First-principles data

Calculations on a (100)-oriented surface of rock-salt magnesium selenide (Fm-3m) with r²SCAN+rVV10 yield a surface electron affinity χ from a semilocal functional of 2.88 eV and a surface IE (semilocal DFT) of 5.42 eV.

Calculations on a (011)-oriented surface of V2MgO5 (Cmcm) with r²SCAN+rVV10 yield a surface electron affinity χ from a semilocal functional of 4.45 eV and a surface IE (semilocal DFT) of 6.09 eV.

With DFT-r2SCAN, we obtain for a (001)-oriented surface of scheelite zirconium orthogermanate a surface electron affinity χ from a semilocal functional of 3.36 eV and a surface IE (semilocal DFT) of 7.95 eV.

With r²SCAN+rVV10, we obtain for a (10-12)-oriented surface of AlInTeO6 (P-31c) (remark: about 1.0 eV less on a face of like energy) a surface electron affinity χ from a semilocal functional of 5.50 eV and a surface IE (semilocal DFT) of 8.37 eV.

Calculations on a (100)-oriented surface of spinel CdEr2S4 with r²SCAN+rVV10 (remark: 4f levels left out) yield a surface electron affinity χ from a semilocal functional of 4.46 eV and a surface IE (semilocal DFT) of 6.00 eV.

With r²SCAN+rVV10, we obtain for a (0001)-oriented surface of TaLiO2 (P63/mmc) a surface electron affinity χ from a semilocal functional of -0.61 eV and a surface IE (semilocal DFT) of 1.53 eV.